Computed values

[PBEsol+DMFT] trigonal Ni₉Cd₃CN₂ (P3̄m1): electronic specific heat coefficient Cel/T = 30.49 mJ/(mol K²)